Calculated properties

| Formula | Space group | System | Functional | Remark | Result |
|---|---|---|---|---|---|
| ordered Cd₀.₈Zn₀.₂Se | R3m | holes | HSE06 + SOC | - | 600 K Seebeck coefficient when doped to 1e+18 carriers per cubic centimeter 576 μV/K; 600 K Seebeck coefficient when doped to 1e+19 carriers per cubic centimeter 380 μV/K; 600 K Seebeck coefficient when doped to 1e+20 carriers per cubic centimeter 202 μV/K; 600 K Seebeck coefficient when doped to 1e+21 carriers per cubic centimeter 84 μV/K |
| CaIn₂F₈ | C2/m | - | DFT-r2SCAN | - | net magnetization 0.0 μ_B/atom |
| YSc₂Se₄ | P2/m | - | DFT-r2SCAN | - | intensity reflection coefficient at 450 nm 29 %; intensity reflection coefficient at 550 nm 21 %; intensity reflection coefficient at 633 nm 16 %; intensity reflection coefficient at 650 nm 15 % |
| Cu₂HfI₆ | P3̄ | (101̄2) surface | r2SCAN+rVV10 | - | γ_surf 0.1 J m-2 |
| Ti₂ScN | R3̄m | - | MACE-MPA-0 (machine-learned potential) | - | atomic volume 15 Å^3/atom |
| Sc₃Co₂Ru | P4/mmm | - | DFT-r2SCAN | - | Vzz at the Co nucleus -1.06 ×10²¹ V/m²; cobalt electric field gradient (EFG) asymmetry parameter 0.00; magnitude of the Co quadrupole coupling constant 10.8 MHz; highest zero-field quadrupole resonance frequency of the Co nuclei 2.31 MHz |
| Zr₂AuCu | Cmmm | - | DFT-HSE06 | - | calculated band-gap energy 0.0 eV |
| ZnNi₅ | P6̄2m | - | DFT-PBEsol | - | density ρ 9.244 g/cm3; mean NN distance 2.457 angstrom; a-axis lattice constant 4.287 angstrom; unit-cell edge length c 4.051 angstrom; mean distance between the zinc site and the 12 closest atoms 2.487 angstrom |
| ZrCoPdIn | F-43m | - | DFT-r2SCAN | - | intensity reflection coefficient at 450 nm 44 %; intensity reflection coefficient at 550 nm 47 %; intensity reflection coefficient at 633 nm 46 %; intensity reflection coefficient at 650 nm 45 % |
| F-43m InAs(110) on Pnnm RuSb2(010) | - | - | r2SCAN+rVV10 with HSE06 band edges | - | valence-band edge of the film above that of the substrate 0.170 eV; conduction-band edge of the film above that of the substrate -0.0610 eV |
| SmMoO₄Cl | C2/m | - | Boltzmann equation in r2SCAN | - | proportion of κL due to wave-like phonon tunnelling at 300 K (Boltzmann equation, r2SCAN) 15.89 %; r2SCAN BTE mode-averaged phonon linewidth normalized by frequency at 300 K 4.41 %; r²SCAN-calculated mean κph at 300 K 1.92 W/m-K |
| K₄Ce₃PaS₈ | R3̄m | - | r2SCAN+rVV10 | - | 5f orbital population per Pa atom (occupied states) 1.8; centre of gravity of the occupied Pa 5f states with respect to the Fermi energy -1.48 eV; 3p orbital population per S atom (occupied states) 4.8; centre of gravity of the occupied S 3p states with respect to the Fermi energy -4.05 eV |
| Ca₆GaSi₂ | Immm | - | DFT-r2SCAN | - | Si–Si nearest-neighbor distance 2.41 angstrom; distance between the nearest calcium and silicon atoms 3.01 angstrom; distance between the nearest calcium and gallium atoms 3.23 angstrom |
| AgInSn | Cm | - | DFT-r2SCAN | - | density of states at the Fermi level with spin-orbit coupling 0.29 per eV per atom |
| Hf₂AuAl₂ | P4/mbm | - | DFT-r2SCAN | - | Hf 5d projected DOS at the Fermi level (states/eV per Hf atom) 0.42; Au 5d projected DOS at the Fermi level (states/eV per Au atom) 0.058; Al 3p projected DOS at the Fermi level (states/eV per Al atom) 0.099 |
| La₃ZnN | R3̄c | (101̄1) surface, outermost layer a half-occupied layer of N, subsurface La | r2SCAN+rVV10 | - | average surface stress (fxx + fyy)/2 (positive in tension) 0.8 N/m |
| ordered Y₂Ge₀.₂₅Si₀.₇₅Te | R3̄m | - | r2SCAN+rVV10 | - | shear modulus 42.8 GPa; Young's modulus E 105 GPa; Poisson's ratio σ 0.23; density ρ 5.24 g/cm3; bulk modulus 65.5 GPa; A^U 0.74 |
| Mg₂Ir₅B₂P | P4/mbm | - | DFT-r2SCAN | - | optical dielectric constant (real part, 633 nm) 6.5; imaginary relative permittivity (2nk) at 633 nm 17 |
| Mn8Al | I4/mmm | - | DFT-r2SCAN | doubtful: it includes the strain energy of another functional's geometry | E_form 0.2 eV atom⁻¹ |
| LiTl₃Pu₂S₆ | C2/m | - | r2SCAN+rVV10 | - | distance between the nearest plutonium and sulfur atoms 2.68 angstrom; distance between the nearest lithium and sulfur atoms 2.72 angstrom; distance between the nearest thallium and sulfur atoms 3.15 angstrom |
| CaSnSe₂ | R3̄m | - | DFT-r2SCAN | - | C13 38.48 GPa; C33 85.20 GPa; C44 42.52 GPa; Hill-averaged Poisson ratio 0.254; longitudinal acoustic velocity (polycrystalline average) 4.399 km/s; polycrystalline shear wave velocity 2.527 km/s |
| CsNa₂TlCl₄ | P2/m | - | DFT-PBEsol | - | bulk elastic modulus 21 GPa |
| BaAlBO₄ | Cm | - | DFT-HSE06 | - | calculated minimum direct energy gap 6.10 eV |
| Ba₂AuGa₃Al₄ | P4̄m2 | - | DFT-r2SCAN | - | calculated band-gap energy 0.0 eV |